zirconium disilicide (#180)
functional: r²SCAN+rVV10
cell volume: 148.9 Å³
number of formula units Z: 3
volume per atom: 16.54 Å³

VAg₅ (#10)
functional: PBEsol
cell volume (6 atoms): 98.92 Å³

HfZrSe₂Te₂ (#8)
functional: r²SCAN+D3(BJ)
cell volume (12 atoms): 337.0 Å³
volume per atom: 28.08 Å³

CoCu₆ (#166)
functional: PBEsol
cell volume (hexagonal axes, 21 atoms): 234.6 Å³

CsAuHgTe2 (Cmme)
functional: SevenNet-0 (machine-learned potential)
cell volume: 810.3 Å³
number of atoms in the cell: 20
volume per atom: 40.51 Å³

SrPtWO₆ (#149)
functional: LDA
cell volume (Z = 1): 121.8 Å³

AcOsN₂ (#123)
functional: PBEsol
cell volume (4 atoms): 59.64 Å³

Ag2Mg3Cl8 (C2/m)
functional: r2SCAN
cell volume: 600.6 Å³
number of formula units Z: 2

Hg2Zn5S5Se2 (R3m)
functional: Stillinger-Weber (force field)
cell volume (hexagonal axes): 930.2 Å³
number of atoms in the cell: 42

Cu2RhGa (P4/mmm)
functional: r2SCAN
cell volume: 50.60 Å³
number of atoms in the cell: 4

Bi₂CuSbO₆ (#14)
functional: r2SCAN
cell volume (Z = 2): 273.2 Å³

CdZn2O3 (P31m)
functional: SOGGA
cell volume (Z = 2): 157.6 Å³
volume per atom: 13.13 Å³

Cd₂Pb₂SSe₃ (#156)
functional: PBEsol
cell volume (8 atoms): 250.2 Å³

TaNbO₅ (#2)
functional: PBE
cell volume (Z = 2): 174.0 Å³
volume per atom: 12.43 Å³

NaW2SbO8 (P1)
functional: r2SCAN
cell volume (12 atoms): 164.4 Å³

AgBSe₂ (#122)
functional: r²SCAN+rVV10
cell volume (Z = 4): 301.4 Å³

Mg₈Au₃Bi₂ (#65)
functional: r2SCAN
cell volume: 598.5 Å³
number of formula units Z: 2

Rb2SrV4O12 (P4/mmm)
functional: r²SCAN+rVV10
cell volume (19 atoms): 338.8 Å³
volume per atom: 17.83 Å³

beta-lead dioxide
functional: r2SCAN
cell volume (Z = 2): 85.09 Å³

Zn₃Al₂Si₃N₈ (#6)
functional: PBEsol
cell volume: 165.6 Å³
number of formula units Z: 1

NiSbAsO₄ (#26)
functional: r²SCAN+U
cell volume: 402.1 Å³
number of atoms in the cell: 28

PtPd₂Mg (#123)
functional: LDA
cell volume (4 atoms): 58.02 Å³

SbRuO₃ (#161)
functional: SevenNet-l3i5 (machine-learned potential)
cell volume (hexagonal axes): 383.0 Å³
number of formula units Z: 6
volume per atom: 12.77 Å³

Cu₃Zn₂Al (#65)
functional: PET-OMat-S (machine-learned potential)
cell volume (Z = 2): 156.0 Å³

ZrCuGa (#216)
functional: r²SCAN+rVV10
cell volume (12 atoms): 209.3 Å³

Mg₅Cd₃C₄ (#215)
functional: HISS
cell volume: 168.7 Å³
number of atoms in the cell: 12

strontium aluminate (#62)
functional: MACE-MPA-0 (machine-learned potential)
cell volume: 293.0 Å³
number of formula units Z: 4

Ba₂NiPdO₅ (#14)
functional: r²SCAN+U
cell volume (Z = 4): 565.9 Å³

CaGa2H2 (P-3m1)
functional: r2SCAN
cell volume: 71.44 Å³
number of formula units Z: 1

TiNbMo₄Ru₂ (#166)
functional: PET-MAD-S 1.6 (machine-learned potential)
cell volume (hexagonal axes, Z = 3): 370.1 Å³

Ba₂LaTaO₆ (#36)
functional: r2SCAN
cell volume: 766.0 Å³
number of formula units Z: 4

Ba₂MnTeO₆ (#225)
functional: r²SCAN+U
cell volume (40 atoms): 558.0 Å³